Calculated properties

We ran r²SCAN+rVV10 on triclinic C14H15ClO2S (P-1, no. 2) and found that its magnitude of C_Q(Cl) is 68.3 MHz and its highest nuclear quadrupole resonance frequency of chlorine is 34.2 MHz.
When hexagonal intermetallic Zr3Ni2CuAl3 (P-62m, no. 189) is calculated with r²SCAN, the magnitude of C_Q(Ni) is 11.4 MHz, the highest nuclear quadrupole resonance frequency of nickel is 5.70 MHz, the principal EFG component V_zz at the Cu site is 1.40 ×10²¹ V/m², the η of the EFG at Cu is 0.00, the magnitude of C_Q(Cu) is 7.45 MHz and the highest nuclear quadrupole resonance frequency of copper is 3.73 MHz.
We ran r²SCAN on Ti2VIr2CuAl2 (P-4m2) and found that its magnitude of C_Q(V) is 0.145 MHz, its highest nuclear quadrupole resonance frequency of vanadium is 0.031 MHz, its principal EFG component V_zz at the Al site is -0.86 ×10²¹ V/m², its η of the EFG at Al is 0.79, its magnitude of C_Q(Al) is 3.07 MHz and its highest nuclear quadrupole resonance frequency of aluminum is 0.840 MHz.
When MgZrAu2Ga2 (P-6m2) is calculated with r²SCAN, the magnitude of C_Q(Zr) is 5.33 MHz, the highest nuclear quadrupole resonance frequency of zirconium is 1.60 MHz, the principal EFG component V_zz at the Ga site is 9.32 ×10²¹ V/m², the η of the EFG at Ga is 0.00, the magnitude of C_Q(Ga) is 38.5 MHz and the highest nuclear quadrupole resonance frequency of gallium is 19.3 MHz.
We ran r²SCAN+U on trigonal potassium calcium cerium bromide (KCaCeBr6) (P-31c, no. 163) and found that its magnitude of C_Q(Ca) is 0.123 MHz, its highest nuclear quadrupole resonance frequency of calcium is 0.026 MHz, its principal EFG component V_zz at the Br site is -7.42 ×10²¹ V/m², its η of the EFG at Br is 0.26, its magnitude of C_Q(Br) is 55.4 MHz and its highest nuclear quadrupole resonance frequency of bromine is 28.0 MHz.
When tetragonal intermetallic Pd9CuGa2 (P4/mmm, no. 123) is calculated with r²SCAN, the magnitude of C_Q(Ga) is 1.74 MHz and the highest nuclear quadrupole resonance frequency of gallium is 0.870 MHz.
When triclinic strontium cobalt rhodium oxide (SrCoRhO6) (P1, no. 1) is calculated with r²SCAN+U, the magnitude of C_Q(Co) is 136 MHz, the highest nuclear quadrupole resonance frequency of cobalt is 29.1 MHz, the principal EFG component V_zz at the Rh site is 4.86 ×10²¹ V/m² and the η of the EFG at Rh is 0.32.
We ran r²SCAN+rVV10 on monoclinic rubidium potassium lanthanum bromide (Rb2KLaBr6) (P21/c, no. 14) and found that its magnitude of C_Q(K) is 0.894 MHz, its highest nuclear quadrupole resonance frequency of potassium is 0.457 MHz, its principal EFG component V_zz at the La site is 1.34 ×10²¹ V/m², its η of the EFG at La is 0.86, its magnitude of C_Q(La) is 6.65 MHz and its highest nuclear quadrupole resonance frequency of lanthanum is 1.31 MHz.
When tetragonal intermetallic Mn2CrGa (P4/mmm, no. 123) is calculated with r²SCAN, the magnitude of C_Q(Cr) is 2.10 MHz, the highest nuclear quadrupole resonance frequency of chromium is 1.05 MHz, the principal EFG component V_zz at the Ga site is -3.82 ×10²¹ V/m², the η of the EFG at Ga is 0.00, the magnitude of C_Q(Ga) is 15.8 MHz and the highest nuclear quadrupole resonance frequency of gallium is 7.90 MHz.
When tetragonal MoWBiNaO8 (I-4, no. 82) is calculated with r²SCAN, the magnitude of C_Q(Mo) is 0.928 MHz and the highest nuclear quadrupole resonance frequency of molybdenum is 0.278 MHz.
We ran r²SCAN on Ca4InGeN2 (Amm2) and found that its magnitude of C_Q(Ge) is 52.6 MHz and its highest nuclear quadrupole resonance frequency of germanium is 8.77 MHz.
We ran r²SCAN on cubic intermetallic Mg3Ni2In (Fd-3m, no. 227) and found that its magnitude of C_Q(Ni) is 7.19 MHz, its highest nuclear quadrupole resonance frequency of nickel is 3.59 MHz, its principal EFG component V_zz at the In site is -10.6 ×10²¹ V/m², its η of the EFG at In is 0.00, its magnitude of C_Q(In) is 197 MHz and its highest nuclear quadrupole resonance frequency of indium is 32.9 MHz.